DFT results

r²SCAN run on Zr2V17 (R-3m) finished: Vzz(Zr) = 4.77 ×10²¹ V/m², zirconium electric field gradient (EFG) asymmetry parameter = 0.00, magnitude of the Zr quadrupole coupling constant = 20.3 MHz, highest ν_NQR(Zr) = 6.09 MHz
r²SCAN run on La4Ni2Ag5 (P2/m) finished: Vzz(Ni) = 6.22 ×10²¹ V/m², nickel electric field gradient (EFG) asymmetry parameter = 0.46, magnitude of the Ni quadrupole coupling constant = 24.4 MHz, highest ν_NQR(Ni) = 12.6 MHz
r²SCAN run on cubic ZnZrF6 finished: Vzz(Zn) = 0.00 ×10²¹ V/m², Vzz(Zr) = 0.00 ×10²¹ V/m², Vzz(F) = 7.62 ×10²¹ V/m², fluorine electric field gradient (EFG) asymmetry parameter = 0.00
r²SCAN run on LaAuGa2 (Cmcm) finished: Vzz(La) = 4.11 ×10²¹ V/m², magnitude of the La quadrupole coupling constant = 20.5 MHz, highest ν_NQR(La) = 4.39 MHz, Vzz(Ga) = -1.36 ×10²¹ V/m², gallium electric field gradient (EFG) asymmetry parameter = 0.13
r²SCAN+rVV10 run on TaWS4 (Cmm2) finished: Vzz(Ta) = -14.5 ×10²¹ V/m², tantalum electric field gradient (EFG) asymmetry parameter = 0.14, magnitude of the Ta quadrupole coupling constant = 1111 MHz, highest ν_NQR(Ta) = 238 MHz, Vzz(W) = -15.9 ×10²¹ V/m², tungsten electric field gradient (EFG) asymmetry parameter = 0.14
r²SCAN run on YMnAlS4 (Imma) finished: Vzz(Al) = -0.70 ×10²¹ V/m², aluminum electric field gradient (EFG) asymmetry parameter = 0.58, magnitude of the Al quadrupole coupling constant = 2.49 MHz, highest ν_NQR(Al) = 0.706 MHz
r²SCAN+U run on Ca3Mn2O7 (Cmcm) finished: Vzz(Mn) = -2.22 ×10²¹ V/m², manganese electric field gradient (EFG) asymmetry parameter = 0.19, magnitude of the Mn quadrupole coupling constant = 17.7 MHz, highest ν_NQR(Mn) = 5.27 MHz
r²SCAN+rVV10 run on Sr3Ac2UP6 (C2/m) finished: Vzz(Ac) = 11.4 ×10²¹ V/m², actinium electric field gradient (EFG) asymmetry parameter = 0.05
r²SCAN run on Ag5Sn (C2) finished: Vzz(Sn) = -1.51 ×10²¹ V/m², tin electric field gradient (EFG) asymmetry parameter = 0.19
r²SCAN run on AgZn2Ga (Imm2) finished: Vzz(Ga) = 2.11 ×10²¹ V/m², gallium electric field gradient (EFG) asymmetry parameter = 0.54, magnitude of the Ga quadrupole coupling constant = 8.74 MHz, highest ν_NQR(Ga) = 4.57 MHz
r²SCAN+U run on Ba2CeNiO5 (Cmc2_1) finished: Vzz(Ni) = 8.26 ×10²¹ V/m², nickel electric field gradient (EFG) asymmetry parameter = 0.48, magnitude of the Ni quadrupole coupling constant = 32.4 MHz, highest ν_NQR(Ni) = 16.8 MHz
r²SCAN+U+rVV10 run on K4Ti4OBr12 (C2/m) finished: Vzz(O) = -2.70 ×10²¹ V/m², oxygen electric field gradient (EFG) asymmetry parameter = 0.06, magnitude of the O quadrupole coupling constant = 1.67 MHz, highest ν_NQR(O) = 0.500 MHz
r²SCAN run on Ca5Ni2As (I4/mcm) finished: Vzz(Ni) = 2.21 ×10²¹ V/m², nickel electric field gradient (EFG) asymmetry parameter = 0.71, magnitude of the Ni quadrupole coupling constant = 8.67 MHz, highest ν_NQR(Ni) = 4.69 MHz, Vzz(As) = 3.21 ×10²¹ V/m², arsenic electric field gradient (EFG) asymmetry parameter = 0.00
r²SCAN run on LaAgOS (Pcca) finished: Vzz(Ag) = -14.8 ×10²¹ V/m², silver electric field gradient (EFG) asymmetry parameter = 0.52, Vzz(La) = 9.25 ×10²¹ V/m², lanthanum electric field gradient (EFG) asymmetry parameter = 0.18, magnitude of the La quadrupole coupling constant = 46.1 MHz, highest ν_NQR(La) = 9.84 MHz
r²SCAN run on Y2Mg3Ag4 (P-3m1) finished: Vzz(Y) = 1.11 ×10²¹ V/m², yttrium electric field gradient (EFG) asymmetry parameter = 0.00
r²SCAN+rVV10 run on CsAgCu2Br4 (I222) finished: Vzz(Cu) = -7.15 ×10²¹ V/m², copper electric field gradient (EFG) asymmetry parameter = 0.09, magnitude of the Cu quadrupole coupling constant = 38.0 MHz, highest ν_NQR(Cu) = 19.0 MHz, Vzz(Br) = -16.6 ×10²¹ V/m², bromine electric field gradient (EFG) asymmetry parameter = 0.95
r²SCAN run on La2RhZn6 (P-3m1) finished: Vzz(Zn) = -4.22 ×10²¹ V/m², zinc electric field gradient (EFG) asymmetry parameter = 0.11, magnitude of the Zn quadrupole coupling constant = 12.5 MHz, highest ν_NQR(Zn) = 3.73 MHz
r²SCAN run on Y4Pt3Ag (Pm) finished: Vzz(Ag) = -9.07 ×10²¹ V/m², silver electric field gradient (EFG) asymmetry parameter = 0.72
r²SCAN run on CuAgIn4 (I4/mcm) finished: Vzz(In) = 4.57 ×10²¹ V/m², indium electric field gradient (EFG) asymmetry parameter = 0.18, magnitude of the In quadrupole coupling constant = 85.3 MHz, highest ν_NQR(In) = 14.2 MHz
r²SCAN+rVV10 run on CsCaVS4 (P2_1/m) finished: Vzz(Cs) = 5.07 ×10²¹ V/m², cesium electric field gradient (EFG) asymmetry parameter = 0.81, magnitude of the Cs quadrupole coupling constant = 0.421 MHz, highest ν_NQR(Cs) = 0.084 MHz, Vzz(Ca) = 2.05 ×10²¹ V/m², calcium electric field gradient (EFG) asymmetry parameter = 0.57
r²SCAN run on MgPd2Si (Cmcm) finished: Vzz(Mg) = 0.83 ×10²¹ V/m², magnesium electric field gradient (EFG) asymmetry parameter = 0.34, magnitude of the Mg quadrupole coupling constant = 3.98 MHz, highest ν_NQR(Mg) = 1.17 MHz, Vzz(Pd) = 3.98 ×10²¹ V/m², palladium electric field gradient (EFG) asymmetry parameter = 0.16
r²SCAN run on Nb2IrB2 (P4/mbm) finished: Vzz(Nb) = 4.00 ×10²¹ V/m², niobium electric field gradient (EFG) asymmetry parameter = 0.31, magnitude of the Nb quadrupole coupling constant = 31.0 MHz, highest ν_NQR(Nb) = 5.12 MHz
r²SCAN run on YMnSe3 (Pnma) finished: Vzz(Y) = -2.08 ×10²¹ V/m², yttrium electric field gradient (EFG) asymmetry parameter = 0.71, Vzz(Mn) = 1.46 ×10²¹ V/m², manganese electric field gradient (EFG) asymmetry parameter = 0.63, magnitude of the Mn quadrupole coupling constant = 11.7 MHz, highest ν_NQR(Mn) = 3.28 MHz
r²SCAN run on Sc2Fe3Co (P6_3/mmc) finished: Vzz(Sc) = -0.74 ×10²¹ V/m², scandium electric field gradient (EFG) asymmetry parameter = 0.00, magnitude of the Sc quadrupole coupling constant = 3.94 MHz, highest ν_NQR(Sc) = 0.843 MHz, Vzz(Fe) = -6.09 ×10²¹ V/m², iron electric field gradient (EFG) asymmetry parameter = 0.06
r²SCAN run on Ga3Sn (I4/mmm) finished: Vzz(Sn) = 7.83 ×10²¹ V/m², tin electric field gradient (EFG) asymmetry parameter = 0.00
r²SCAN run on SrNiGa (P4/nmm) finished: Vzz(Sr) = -0.55 ×10²¹ V/m², strontium electric field gradient (EFG) asymmetry parameter = 0.00, magnitude of the Sr quadrupole coupling constant = 4.08 MHz, highest ν_NQR(Sr) = 0.679 MHz, Vzz(Ni) = 2.01 ×10²¹ V/m², nickel electric field gradient (EFG) asymmetry parameter = 0.00
r²SCAN run on Y6C2Te3S (C2/m) finished: Vzz(C) = 0.06 ×10²¹ V/m², carbon electric field gradient (EFG) asymmetry parameter = 0.85, Vzz(S) = -0.53 ×10²¹ V/m², sulfur electric field gradient (EFG) asymmetry parameter = 0.11, magnitude of the S quadrupole coupling constant = 0.886 MHz, highest ν_NQR(S) = 0.444 MHz
r²SCAN+rVV10 run on CaInP (Pnma) finished: Vzz(Ca) = -0.92 ×10²¹ V/m², calcium electric field gradient (EFG) asymmetry parameter = 0.31, magnitude of the Ca quadrupole coupling constant = 0.909 MHz, highest ν_NQR(Ca) = 0.193 MHz, Vzz(In) = -10.2 ×10²¹ V/m², indium electric field gradient (EFG) asymmetry parameter = 0.61
r²SCAN run on Nd2MgPtO6 (P2_1/c) finished: Vzz(Mg) = -0.30 ×10²¹ V/m², magnesium electric field gradient (EFG) asymmetry parameter = 0.65, magnitude of the Mg quadrupole coupling constant = 1.44 MHz, highest ν_NQR(Mg) = 0.404 MHz
r²SCAN+rVV10 run on La2Te (I4/mmm) finished: Vzz(Te) = 1.54 ×10²¹ V/m², tellurium electric field gradient (EFG) asymmetry parameter = 0.00
r²SCAN run on VFe4Ga3 (Fmmm) finished: Vzz(V) = 0.98 ×10²¹ V/m², vanadium electric field gradient (EFG) asymmetry parameter = 0.40, magnitude of the V quadrupole coupling constant = 1.23 MHz, highest ν_NQR(V) = 0.259 MHz, Vzz(Fe) = -2.80 ×10²¹ V/m², iron electric field gradient (EFG) asymmetry parameter = 0.60
r²SCAN run on Sc2Se3 (R-3) finished: Vzz(Se) = -4.03 ×10²¹ V/m², selenium electric field gradient (EFG) asymmetry parameter = 0.76